First-principles data

AgZn2InS4 (space group I-42m), In on the Zn site (In_Zn), defect formation energy minimized over growth conditions
functional: r2SCAN with HSE06 band edges
E_form at the VBM (q = +1): -1.12 eV
E_form at the VBM (q = 0): 1.03 eV
E_form at the VBM (q = -1): 3.50 eV

Y2Pd4GaGe3 (space group P-4m2)
functional: r2SCAN
interband ε_2 at 0.5 eV: 72
interband ε_2 at 0.75 eV: 39
interband ε_2 at 1 eV: 28
interband ε_2 at 1.25 eV: 20
interband ε_2 at 1.5 eV: 14
interband ε_2 at 2 eV: 13

Li3Ba2AgTe4 (space group P-3m1)
functional: r2SCAN+rVV10
compression modulus: 32 GPa

Ag7Cu (space group C2/m)
functional: HISS
volume: 17.1 Å³ per atom

C15H15FN2O2 (space group P-1)
functional: r2SCAN+rVV10
m_e* at 17° from [110]: 6.9 m₀
m_e* at 16° from [1−11]: 16 m₀
m_e* at 19° from [1−1−1]: 40 m₀

Y6AsO12 (space group R-3)
functional: r2SCAN
O 2p PDOS per atom integrated over occupied states: 4.9
O 2p-band center vs. E_F (occupied states): -1.77 eV

SrHg2F8 (space group I422)
functional: HSE06
computed band gap E_g: 2.35 eV

YMg10Ag2(001) slab (space group Fmmm), top layer a half layer of Mg, then 2 Mg and 2 Mg
functional: r2SCAN
directionally averaged tensile surface stress: 0.1 N/m

K2Mn(SO4)2·2H2O (space group P-1)
functional: optB86b-vdW
length of lattice vector a: 6.512 Å
b-axis lattice constant: 7.267 Å
c-axis lattice parameter: 10.704 Å
α: 72.76 degrees
interaxial angle β: 74.28 degrees
γ: 70.37 degrees

FeIr2 (space group P-3m1), up-up-down magnetic order
functional: PBEsol
magnetic moment: 0.17 μ_B/atom

Sr2CaBi2 (space group P-3m1)
functional: r2SCAN+rVV10
average on-site force constant of Sr: 62 N/m
average on-site force constant of Ca: 37 N/m
average on-site force constant of Bi: 68 N/m

AgGaTeS(101) slab (space group I2_12_12_1), top layer Te, then Ga and, on the other side, top layer Ag, then S
functional: r2SCAN+rVV10
surface energy averaged over both terminations: 0.49 J m-2
isotropic part of the mean tensile surface stress: 0.1 N/m